[DFT (r2SCAN)] amorphous Si72Al23Ge5 oxide (remark: a learned potential made the glass): zero-frequency dielectric constant = 4.652
[DFT (r2SCAN)] LaNiGa₃ (space group I4mm), +1.5% strain applied along the [001] axis: a = 4.253 angstrom, unit cell dimension c = 10.38 angstrom, mass density = 7.196 g/cm^3, mean nearest-neighbor separation = 2.546 angstrom, d_min(Ga–first shell) = 2.382 angstrom, longest Ga bond length in the first coordination shell = 2.407 angstrom
[DFT (PBEsol)] AgTlVF₆ (space group F4̄3m), biaxially strained by -4.5% in the (111) plane, cell otherwise fixed: spin polarization P close to the Fermi level = 100 %, highest spin magnetic moment among all atomic sites = 0.969 Bohr magnetons, E(ε) − E(0) = 27.49 meV per atom, half-trace of the in-plane stress tensor (compression negative) = -5.810 GPa
[DFT (r2SCAN)] Na₃Cd₂IrO₆ (space group C2/m): formation energy = -1.38 eV/atom
[r2SCAN+U] BaV₃(BO₃)₄ (space group P1): B/G ratio = 2.43, speed of sound (longitudinal) = 7.61 km/s, sound velocity vT (shear mode) = 3.93 km/s, mean sound velocity vm = 4.40 km/s, Debye temperature (ΘD) = 598 K, κ_min = 1.8 W/m-K
[r2SCAN+rVV10] CoCNO2H5Cl2 (space group C2/c), neutral Cl vacancy, 48-atom cell: mean radial displacement of the defect's first coordination shell (positive outward) = 0.169 angstrom, maximum displacement of a host atom from its unrelaxed position = 0.419 angstrom
[r2SCAN+rVV10] (111)-oriented Ca₃IrC₄ surface (space group C2/m): surface energy σ = 0.84 J/m^2
[HSE06 + SOC] In0.8125Ga0.1875As/In0.5625Al0.4375As0.75Sb0.25 on In0.875Al0.125As(001): conduction band offset Ec(In₀.₅₆₂₅Al₀.₄₃₇₅As₀.₇₅Sb₀.₂₅) − Ec(In₀.₈₁₂₅Ga₀.₁₈₇₅As) = 0.582 eV, valence band offset Ev(In₀.₈₁₂₅Ga₀.₁₈₇₅As) − Ev(In₀.₅₆₂₅Al₀.₄₃₇₅As₀.₇₅Sb₀.₂₅) = 0.00374 eV, calculated Eg(In₀.₈₁₂₅Ga₀.₁₈₇₅As) = 0.351 eV, calculated Eg(In₀.₅₆₂₅Al₀.₄₃₇₅As₀.₇₅Sb₀.₂₅) = 0.936 eV